Li₆Si₂O₇ (P-42₁m, tetragonal); r2SCAN meta-GGA (remark: signs depend on the cell's orientation); electrons' part of the Pockels coefficient (r41): 0.06 pm/V; electrons' part of the Pockels coefficient (r63): 0.06 pm/V
KMnP (P4/nmm, tetragonal); r2SCAN meta-GGA; elastic constant (C11): 89.9 GPa; elastic constant (C12): 4.1 GPa; elastic constant (C13): 17.3 GPa; elastic constant (C33): 38.0 GPa; elastic constant (C44): 16.0 GPa; elastic constant (C66): 36.4 GPa
ZrSnSe₄ (Imm2, orthorhombic); r2SCAN+rVV10; shear modulus: 14.8 GPa; Young's modulus: 38.1 GPa; Poisson ratio: 0.28; density: 5.49 g/cm³; hydrostatic bulk modulus: 25.3 GPa; universal anisotropy index: 6.3
TlU(PO₄)₂ (P-3m1, trigonal); HSE06 hybrid DFT; calculated band gap: 3.87 eV
VCoP (Pnma, orthorhombic); HSE06 hybrid DFT; hole mass in the heaviest direction: 2.8 m_e; hole density of states mass: 2.5 m_e; effective density of valence states at 300 K: 9.9e+19 per cm³
Zn₂PdO₄ (Imma, orthorhombic), electron transport; HSE06 with spin–orbit coupling; Seebeck coefficient at 600 K (doping 1e+18 per cm³): -571 μV/K; Seebeck coefficient at 600 K (doping 1e+19 per cm³): -379 μV/K; Seebeck coefficient at 600 K (doping 1e+20 per cm³): -222 μV/K; Seebeck coefficient at 600 K (doping 1e+21 per cm³): -111 μV/K
ordered Ta₂.₅Nb₀.₅Pt (P-4m2, tetragonal); r2SCAN meta-GGA; interband ε2 (0.5 eV): 94; interband ε2 (0.75 eV): 62; interband ε2 (1 eV): 50; interband ε2 (1.25 eV): 42; interband ε2 (1.5 eV): 42; interband ε2 (2 eV): 35
K₂TlIrBr₆ (R-3, rhombohedral); r2SCAN+rVV10; distance to the next valence band: 0.06 eV
P₂Se (Pm, monoclinic); r2SCAN+rVV10; electron effective mass: 0.63 m_e
YCo₄Ge (Cmmm, orthorhombic); r2SCAN meta-GGA; magnetic moment: 0.00 μB/atom
PtSnTe (Pca2₁, orthorhombic), mobile holes (h⁺); r2SCAN with spin–orbit coupling (remark: The undoped crystal's own electrons and holes change the coefficient by 10 μV/K or more up to 10¹⁹ per cm³ at 300 K, up to 10²⁰ at 600 K and up to 10²⁰ at 900 K, and the second set's often at heavier doping and lower temperature too. Those values hang on the gap, and on giving electrons and holes the same relaxation time. r2SCAN usually makes a gap too narrow. HSE06 gives these bands a gap of 0.17 eV); Seebeck coefficient at 900 K (doping 1e+18 per cm³): 48 μV/K; Seebeck coefficient at 900 K (doping 1e+19 per cm³): 61 μV/K; Seebeck coefficient at 900 K (doping 1e+20 per cm³): 154 μV/K; Seebeck coefficient at 900 K (doping 1e+21 per cm³): 126 μV/K
Bi3ScS6 (R-3); HSE06 with spin–orbit coupling; undoped conductivity over relaxation time (a, 900 K): 0.00019 ×10¹⁸ per Ω m s; undoped conductivity over relaxation time (c, 900 K): 0.00016 ×10¹⁸ per Ω m s
AlCrWO6 (P-31c); r2SCAN+U; energy above hull: 91 meV/atom; density: 6.66 g/cm³
Y₂TiVO₆ (P2₁/c, monoclinic), (001) face, a half layer of Y₂O₂ termination above 2 O, TiV, 2 O, Y₂O₂ and 2 O, from the bulk band edges; r2SCAN+U; surface electron affinity: 1.05 eV
Ti₂Cu₃ (I4/mmm, tetragonal); PBEsol+DMFT at 600 K with a fixed double counting; magnetic ions' share of the states at the poorer edge of the gap by DMFT, taken as 0 if there is no gap or a wide band sets it: 0.00 %
Ba₂LuGaSnO₃ (P4/nmm, tetragonal), (203) face; r2SCAN meta-GGA; surface energy: 0.72 J/m2